Formula & Symmetry & Functional & Mean linear thermal expansion coefficient at 300 K [10⁻⁶/K] & Mean Grüneisen parameter at 300 K & Heat capacity at constant pressure at 300 K [J/(mol K)] & Entropy at 298.15 K [J/(mol K)] \\
\hline
zinc-blende GaBi & F-43m & r²SCAN & 6.988 & 0.713 & 48.56 & 89.44 \\